Calculated properties

Compound	Space group	System	Functional	Remark	Result
strontium palladium zinc arsenide Sr2Pd4ZnAs3	#115	-	r²SCAN	-	reflectance (450 nm) 36 %; reflectance (550 nm) 53 %; reflectance (633 nm) 58 %; reflectance (650 nm) 57 %
Ca8AsP3I4	#166	Mn_{Ca} center, Wyckoff site 18h, x = 0.16, y = 0.84, z = 0.6, growth conditions giving the lowest defect formation energy	r2SCAN+rVV10 with HSE06 band edges	-	formation energy with Fermi level at valence band top (charge -1) 3.04 eV
Ge3As2P(20-1) surface	#12	terminated by P over 2 As	r2SCAN+rVV10	-	outer atoms move out from slab middle (P) 0.00 Å
P63/mmc V2AlC(10-10) on P-4m2 CdZnTe2(100) [zincblende (110)]	-	-	r2SCAN+rVV10	this method failed a lab check: work of separation	work of separation 0.92 J/m²